Simulation summary

When wurtzite aluminum antimonide is calculated with r²SCAN + SOC (remark: The undoped crystal's own electrons and holes change the coefficient by 10 μV/K or more up to 10¹⁸ per cm³ at 900 K, and the second set's often at heavier doping and lower temperature too. Those values hang on the gap, and on giving electrons and holes the same relaxation time. r2SCAN usually makes a gap too narrow. HSE06 gives these bands a gap of 1.42 eV), the thermopower S (undoped, T = 900 K) is -284 μV K⁻¹. When La2ScPt3Ga4 (P-4m2, No. 115) is calculated with r²SCAN, the shortest Pt–Ga distance is 2.49 Å, the shortest Sc–Ga distance is 2.73 Å and the shortest La–Pt distance is 3.26 Å. We ran r²SCAN+rVV10 shifted to the HSE06 gap on Na3Tb2DyTe6 (C2/m) and found that its long-wavelength refractive index is 2.62, its high-frequency dielectric constant is 6.88, its n at 589 nm is 2.96, its long-wavelength birefringence is 0.175, its Δn(589 nm) is 0.318 and its lowest photon energy with direct absorption coefficient α_dir ≥ 1 μm⁻¹ is 2.86 eV. We ran vdW-DF-C09 on SnH3Br (Pmn21) (remark: doubtful: it includes the strain energy of another functional's geometry) and found that its formation energy from the elements is -0.13 eV/atom. We ran r²SCAN on CaPdCu2Ga4 (R-3m, No. 166) and found that its 4d orbital population per Pd atom (occupied states) is 9.3, its occupied Pd 4d band center relative to the Fermi level is -3.77 eV, its 3d orbital population per Cu atom (occupied states) is 9.7, its occupied Cu 3d band center relative to the Fermi level is -3.52 eV, its 4s orbital population per Ga atom (occupied states) is 1.3 and its occupied Ga 4s band center relative to the Fermi level is -6.43 eV. We ran r²SCAN+rVV10 on C14H11Cl2N (P2_1, No. 4) and found that its 3p orbital population per Cl atom (occupied states) is 5.1 and its occupied Cl 3p band center relative to the valence band maximum is -3.76 eV. We ran r²SCAN+rVV10 on LaZnCl5 (C2/c, No. 15) and found that its mean atoms-in-molecules (AIM) basin volume for La is 21.0 Å³, its mean atoms-in-molecules (AIM) basin volume for Zn is 12.6 Å³ and its mean atoms-in-molecules (AIM) basin volume for Cl is 35.0 Å³. When CaPdSb (P-6m2, No. 187) is calculated with r²SCAN, the real dielectric function ε1(633 nm) is 12 and the dielectric loss factor ε″ at 633 nm wavelength is 3.4. When PtSeO3 (C2/m, No. 12) is calculated with r²SCAN+rVV10, the shortest Se–O distance is 1.69 Å and the shortest Pt–O distance is 2.01 Å. When germanium diselenide (Fdd2, No. 43) is calculated with HSE, the calculated minimum direct band gap is 2.53 eV and the calculated energy gap including spin-orbit interaction is 2.43 eV. As measured, GeSe2 (P21/c) has a band gap of 2.5 eV (crystalline). As measured, GeSe2 (amorphous) has an optical gap of 2.1 eV (298 K). When holes in CuNiSbS3 (P212121) is calculated with r²SCAN + SOC (remark: The undoped crystal's own electrons and holes change the coefficient by 10 μV/K or more up to 10¹⁹ per cm³ at 600 K and up to 10²⁰ at 900 K, and the second set's often at heavier doping and lower temperature too. Those values hang on the gap, and on giving electrons and holes the same relaxation time. r2SCAN usually makes a gap too narrow), the thermoelectric power (TEP) at 900 K with doping of 1e+19 per cubic centimetre is 84 μV K⁻¹, the thermoelectric power (TEP) at 900 K with doping of 1e+20 per cubic centimetre is 296 μV K⁻¹ and the thermoelectric power (TEP) at 900 K with doping of 1e+21 per cubic centimetre is 170 μV K⁻¹. We ran r²SCANh on CdSnZn2Te4 (I-4, No. 82) (-0.75% uniaxial strain along [001]) and found that its volume per atom is 33.9 Å³/atom.